{"compound": "BiCuIO6", "space_group": "C2/c", "method": "r2SCAN shifted to the HSE06 gap", "n (λ = 589 nm, E at 13° to c)": 2.16, "RI at 589 nm (vibration direction 15° from a)": 2.23, "refractive index for 589 nm light polarised parallel to the b-axis": 2.26}
{"compound": "CoC2N4H2 (cobalt hydrogencyanamide)", "space_group": "Pnnm", "method": "r2SCAN shifted to the HSE06 gap", "RI at 589 nm (along a)": 1.86, "refractive index for 589 nm light polarised parallel to the b-axis": 2.07, "refractive index n_c at 589 nm": 1.66}
{"compound": "AlNa3O6Sc2", "space_group": "C2/m", "method": "r2SCAN shifted to the HSE06 gap", "refractive index n for 589 nm light polarised normal to (001)": 1.74, "RI at 589 nm (along a)": 1.84, "refractive index for 589 nm light polarised parallel to the b-axis": 1.84}
{"compound": "Cl6In2LiNp", "space_group": "C2/m", "method": "r2SCAN+rVV10 shifted to the HSE06 gap", "refractive index for 589 nm light polarised parallel to the b-axis": 1.99, "RI at 589 nm (vibration direction 12° from a)": 1.99, "n (λ = 589 nm, E at 47° to c)": 2.04}
{"compound": "Li5Ni5O12Sn2", "space_group": "C2", "method": "r2SCAN+U shifted to the HSE06 gap", "RI at 589 nm (vibration direction 34° from a)": 2.01, "n (λ = 589 nm, E at 23° to c)": 2.62, "refractive index for 589 nm light polarised parallel to the b-axis": 2.73}
{"compound": "KF3", "space_group": "P212121", "method": "r2SCAN shifted to the HSE06 gap", "RI at 589 nm (along a)": 2.06, "refractive index for 589 nm light polarised parallel to the b-axis": 1.98, "refractive index n_c at 589 nm": 1.40}
{"compound": "O14P4TlV2", "space_group": "P-1", "method": "r2SCAN+U shifted to the HSE06 gap", "n (λ = 589 nm, E at 37° to c)": 1.56, "RI at 589 nm (vibration direction 11° from a)": 1.69, "refractive index for 589 nm light polarised at an angle of 38° to the b-axis": 1.84}
{"compound": "Ba2FN", "space_group": "P-3m1", "method": "r2SCAN shifted to the HSE06 gap", "n_⊥c (λ = 589 nm)": 2.54, "refractive index n_c at 589 nm": 2.42}